First-principles data

When the orthorhombic Tm₃Os (010) surface [Pnma, No. 62] (outermost layer Tm, subsurface TmOs) is calculated with DFT (r2SCAN), the outer atoms move out from slab middle (Tm) is -0.08 Å.
When the orthorhombic TbWC₂ (100) surface [Pnma, No. 62] (outermost layer C, subsurface C and TbW) is calculated with DFT (r2SCAN), the outer atoms move out from slab middle (C) is -1.74 Å.
We ran r²SCAN+rVV10 on the monoclinic AgVP₂S₆ (010) surface [P2/c, No. 13] (outermost layer Ag, subsurface 2 S) and found that its outer atoms move out from slab middle (Ag) is -0.63 Å.
We ran DFT (r2SCAN) on the omega-phase Ti (101̄0) surface (outermost layer half a plane of Ti, subsurface Ti) and found that its outer atoms move out from slab middle (Ti) is -0.33 Å.
When the orthorhombic BaYCuSe₃ (130) surface [Cmcm, No. 63] (outermost layer Cu, subsurface Ba) is calculated with r²SCAN+rVV10, the outer atoms move out from slab middle (Cu) is -0.54 Å.
We ran DFT (r2SCAN) on the trirutile Al₂TeO₆ (101) surface (outermost layer O, subsurface Al, O, O and Te) and found that its outer atoms move out from slab middle (O) is 0.04 Å.
We ran DFT (r2SCAN) on the rhombohedral In₃GaO₆ (101̄1) surface [R3̄, No. 148] (outermost layer half a plane of Ga, subsurface O) and found that its outer atoms move out from slab middle (Ga) is -0.23 Å.
We ran DFT (r2SCAN) on the α-KHoW₂O₈ (110) surface (outermost layer O, subsurface 2 O) and found that its outer atoms move out from slab middle (O) is 0.02 Å.